Compound & Symmetry & System & Method & Result \\
\hline
MgSc2GeO6 & P-3m1 & +1.6% (0001) biaxial strain, out-of-plane dimension fixed & rigid-ion Morse (force field) & lowest zone-centre optic mode frequency (negative when imaginary) -129.3 cm-1 \\
Ti3Mo2Ir & Cmmm & - & DFT-r2SCAN & density of states at the Fermi level 0.84 per eV per atom \\
CoGeIrO6 & P-31c & - & r2SCAN+U & Vzz at the Co nucleus 9.18 ×10²¹ V/m²; Co-site field-gradient asymmetry parameter 0.43; absolute value of eQV_zz/h at the cobalt nucleus 93.3 MHz; highest pure quadrupole resonance frequency of cobalt 19.6 MHz; Vzz at the Ge nucleus 2.04 ×10²¹ V/m²; Ge-site field-gradient asymmetry parameter 0.56 \\
Ti3Zn4Al5 & Pmmm & - & DFT-r2SCAN & bulk modulus B 116 GPa \\